Computed values

* KAgCmTe$_3$ (Cmcm, no. 63): r2SCAN+rVV10 DOS(E$_F$) 0.57 per eV per atom
* CrMn$_2$GeN (P-4m2, no. 115): r2SCAN meta-GGA DOS(E$_F$) 0.32 per eV per atom
* Y$_2$PtSe (Cmcm, no. 63): r2SCAN meta-GGA DOS(E$_F$) 0.64 per eV per atom
* TmCuSi (P6$_3$/mmc, no. 194): r2SCAN meta-GGA DOS(E$_F$) 0.35 per eV per atom
* PtAu$_5$Zn$_8$ (I-4, no. 82): r2SCAN meta-GGA DOS(E$_F$) 0.29 per eV per atom
* MnPdGe (P-62m, no. 189): r2SCAN meta-GGA DOS(E$_F$) 0.41 per eV per atom
* La$_2$GeSb (Cmcm, no. 63): r2SCAN+rVV10 DOS(E$_F$) 0.50 per eV per atom
* Sr$_2$Pd$_3$Cu (P6$_3$/mmc, no. 194): r2SCAN meta-GGA DOS(E$_F$) 0.36 per eV per atom
* Sr$_2$Pd$_5$Sn$_4$ (Fmmm, no. 69): r2SCAN meta-GGA DOS(E$_F$) 0.57 per eV per atom
* MnPd3Cu2 (P-3m1): r2SCAN meta-GGA DOS(E$_F$) 0.24 per eV per atom
* YAgPb (P-62m, no. 189): r2SCAN meta-GGA DOS(E$_F$) 0.13 per eV per atom
* ScRu4Ga3 (Pmmm): r2SCAN meta-GGA DOS(E$_F$) 0.61 per eV per atom
* Mg$_2$Ni$_3$Ge$_2$ (R3m, no. 160): r2SCAN meta-GGA DOS(E$_F$) 0.50 per eV per atom
* Mn2Pt2O7 (Fd-3m): r2SCAN+U DOS(E$_F$) 0.25 per eV per atom
* Sc$_4$CoNi$_2$Pt (R-3m, no. 166): r2SCAN meta-GGA DOS(E$_F$) 0.46 per eV per atom
* YPd$_3$P$_2$ (C2/m, no. 12): r2SCAN meta-GGA DOS(E$_F$) 0.34 per eV per atom